We ran r²SCAN on cubic YbHg (space group Pm-3m) and found that its reflectance (450 nm) is 58 %, its reflectance (550 nm) is 54 %, its reflectance (633 nm) is 61 % and its reflectance (650 nm) is 62 %. We ran r²SCAN on orthorhombic Ag$_{4}$In (space group Fdd2) and found that its reflectance (450 nm) is 72 %, its reflectance (550 nm) is 76 %, its reflectance (633 nm) is 74 % and its reflectance (650 nm) is 74 %. When monoclinic NiIrSe$_{4}$ (space group P2/m) is calculated with r2SCAN+rVV10, the reflectance (450 nm) is 41 %, the reflectance (550 nm) is 55 %, the reflectance (633 nm) is 58 % and the reflectance (650 nm) is 58 %. When tetragonal Hf$_{2}$NiPd$_{3}$ (space group P4mm) is calculated with r²SCAN, the reflectance (450 nm) is 39 %, the reflectance (550 nm) is 39 %, the reflectance (633 nm) is 40 % and the reflectance (650 nm) is 40 %.